Simulation summary

| Crystal | Space group | System | Method | Remark | Result |
|---|---|---|---|---|---|
| chalcopyrite CdSiAs2 | I-42d | - | PET-OMat-S+D3(BJ) (machine-learned potential) | - | volume 23.8 Å³/atom |
| Rh4Zn2GaSn | P4/mmm | 119Sn Mössbauer spectrum | DFT-r2SCAN | - | isomer shift against CaSnO3 or SnO2 (Sn) 1.22 mm/s; quadrupole splitting (Sn) -0.05 mm/s; field gradient Vzz (Sn) 0.58 ×10²¹ V/m²; field gradient's asymmetry (Sn) 0.00 |
| anatase HfO2 | I4_1/amd | calculated at 600 K | DFT-r2SCAN | - | median speed (heat carriers along the worst direction) 1.8 km/s; median lifetime (heat carriers along the worst direction) 4.6 ps |
| Au2Ga2Se3S | C2 | calculated at 600 K | DFT-r2SCAN | - | lattice thermal conductivity within one 100 nm grain (a) 0.42 W/(m K); lattice thermal conductivity within one 100 nm grain (b) 0.42 W/(m K); lattice thermal conductivity within one 100 nm grain (c) 0.29 W/(m K) |
| Cd3AsBr2Cl | Pm | - | DFT-PBEsol | - | lowest optical phonon at the zone centre (negative if imaginary) 25.32 cm⁻¹ |
| YIrSn3 | I4mm | - | DFT-r2SCAN | - | electrons per atom (filled shells, Sn 5p) 2.7; band centre from the Fermi level (filled shells, Sn 5p) -3.70 eV |
| amorphous HfAl2O5 | - | P on O's site | DFT-HSE06 | this method missed its lab check; a learned potential made the glass; only 3 of 6 sites gave a value | standard deviation over sites of the vertical level above valence band (charge +1 to 0) 0.47 eV |
| CsBaCuF6 | C2/m | - | DFT-r2SCAN | - | calculated band gap 1.15 eV |
| Tl3Pu2SnTe6 | C2/m | 119Sn Mössbauer effect | r2SCAN+rVV10 | - | isomer shift against CaSnO3 or SnO2 (Sn) 3.60 mm/s; quadrupole splitting (Sn) 0.23 mm/s; field gradient Vzz (Sn) -2.73 ×10²¹ V/m²; field gradient's asymmetry (Sn) 0.30 |
| WAu5 | Cmmm | - | DFT-r2SCAN | - | lowest optical phonon at the zone centre (negative if imaginary) 53.27 cm⁻¹ |
| Sr2CuO2Br | R-3m | vacancy on the Sr sublattice, at the allowed chemical potentials that minimize its formation energy | r2SCAN with HSE06 band edges | - | formation energy with Fermi level in mid gap 2.17 eV |
| Cs2CeIn2As4 | C2/m | - | r2SCAN+rVV10 | - | volume 31.8 Å³/atom |
| TcNiSi2 | P4/mmm | - | DFT-r2SCAN | - | density 7.39 g/cm³; energy above competing phases 162 meV/atom; cohesive energy 5.45 eV/atom; states at Fermi level 0.38 per eV per atom |
| SrLa2Mn6Ge6 | I4/mmm | - | DFT-r2SCAN | - | calculated band gap 0.00 eV |
| RbKS | Pnma | - | r2SCAN+rVV10 with HSE06 band edges | only lower bounds | p type limit above valence band -0.16 eV; n type limit below conduction band -0.10 eV |
| FeCo2B | Pnma | calculated at 300 K | DFT-r2SCAN | - | median free path (heat carriers) 26 nm; median speed (heat carriers) 3.3 km/s; median lifetime (heat carriers) 7.8 ps |